Computed values

Ag₁₂NiIn₃ (space group P4/mmm) by MACE-MPA-0 (machine-learned potential) → volume 18.3 Å³ per atom
VRu3O8 (space group Immm) by GFN1-xTB (tight binding) → volume 10.2 Å³ per atom
In2Ga2PAs3 (space group P3m1), +1.2% uniaxial strain along [0001] by CAM-B3LYP → volume 25.1 Å³ per atom
LiBaAs (space group P-6m2) by r2SCAN → volume 27.4 Å³ per atom
PtSO₄ (space group Im-3m) by r2SCAN → volume 20.4 Å³ per atom
Pb₂SnZnTe₄ (space group P4/mmm) by r2SCAN → volume 31.8 Å³ per atom
V2CoNiSi2 (space group P-6m2), 1 + 1 superlattice by r2SCAN → volume 11.7 Å³ per atom
Li₆NICl₂ (space group C2/m) by r2SCAN → volume 18.5 Å³ per atom
Ni₂AgGe (space group P4/mmm) by r2SCAN → volume 13.0 Å³ per atom
ZnGe2VO6 (space group P21/c) by r2SCAN+U → volume 11.8 Å³ per atom
wurtzite-stannite Ag₂ZnSiS₄ by PET-OMat-S (machine-learned potential) → volume 21.3 Å³ per atom
CsNaZrS₃ (space group Cmcm) by r2SCAN+rVV10 → volume 28.4 Å³ per atom